Calculated properties

crystal & symmetry & case & theory & remark & result \\
\hline
monoclinic VLiO$_{3}$ & #15 & - & a fit to the RPA's screening (on r2SCAN's bands) & - & range-separation parameter μ 1.34 Å⁻¹ \\
AlAgGeO$_{4}$ & #82 & free carriers (electrons) & HSE06 + SOC & - & thermoelectric power at 900 K and a carrier density of 1e+18 cm⁻³ -523 μV/K; thermoelectric power at 900 K and a carrier density of 1e+19 cm⁻³ -326 μV/K; thermoelectric power at 900 K and a carrier density of 1e+20 cm⁻³ -147 μV/K \\
ULa$_{3}$Cs$_{3}$S$_{8}$ & #166 & - & r2SCAN+rVV10 & - & valence band edge splitting ΔE$_{v}$ between spin channels 1.63 eV; energy separation between the spin-up and spin-down conduction band minima 0.65 eV \\
Al$_{2}$ZrSc$_{3}$ & #123 & - & DFT (r2SCAN) & - & N_3d(E$_{F}$) of Sc in states/(eV·Sc atom) 0.70; N_4d(E$_{F}$) of Zr in states/(eV·Zr atom) 1.10; N_3p(E$_{F}$) of Al in states/(eV·Al atom) 0.20 \\
GaAgSeS & #24 & - & DFT (r2SCAN) & signs depend on the cell's orientation & NLO coefficient d14 -25.3 pm/V \\
IrSnSrO$_{6}$ & #163 & - & DFT (r2SCAN) & - & mean Sr on-site force constant 90 N/m; mean Sn on-site force constant 388 N/m; mean Ir on-site force constant 750 N/m; mean O on-site force constant 216 N/m \\
Sc$_{6}$Te$_{3}$SeS$_{2}$ & #12 & - & hybrid DFT (HSE06) & - & calculated energy gap 0.0 eV \\
Cu3GaAl2Se6 & C2 & Fe on Cu's site, site 2a at 0 0 0 & r2SCAN with HSE06 band edges & - & E(+1/0) - E$_{VBM}$ 1.05 eV; E$_{CBM}$ - E(+1/0) 0.86 eV \\